Computed values

| Formula | Symmetry | Functional | Calculated spin-orbit-corrected direct band-gap energy [eV] | measured |
|---|---|---|---|---|
| Ge2Sb2Se5 | P-3m1 | r2SCAN+rVV10 | 0.24 | - |
| SnHF3 | P21/c | r2SCAN+rVV10 | 4.35 | - |
| Tl2Bi2SnO6 | P-3 | r2SCAN+rVV10 | 2.38 | - |
| Rb2KAu3As2 | R-3m | r2SCAN+rVV10 | 1.23 | - |
| LiBiO3 | Pccn | r2SCAN | 0.75 | optical gap = 1.8 eV (diffuse reflectance) |
| HfTi2Pt4Sb4 | I-42m | r2SCAN | 1.20 | - |
| Cs2Sn2Se3 | P-1 | r2SCAN+rVV10 | 1.54 | - |
| YMg2PaS6 | R3 | r2SCAN | 1.98 | - |
| Tl3Cd2I7 | Pbam | r2SCAN+rVV10 | 2.05 | - |